{"compound": "tetragonal Cu₂BaP₂", "space_group": "P4/nmm", "system": "neutral phosphorus vacancy (4-fold site), simulation box of 30 atoms", "method": "GGA-PBEsol", "remark": "doubtful: the average over energy may be far from the value at the Fermi level itself, and can even change the other way", "electronic DOS in a window of about ±0.4 eV centered on the Fermi energy [states/eV per atom]": 0.347}
{"compound": "rhombohedral Bi₃SbTe₆", "space_group": "R-3m", "system": "nitrogen-on-tellurium substitution, Wyckoff 6c, x = 0, y = 0, z = 0.21, in the chemical potential limit that most favors the defect", "method": "r²SCAN+rVV10 with HSE06 band edges", "defect formation energy at the valence band maximum (q = 0) [eV]": 3.58, "defect formation energy at the valence band maximum (q = -1) [eV]": 3.58}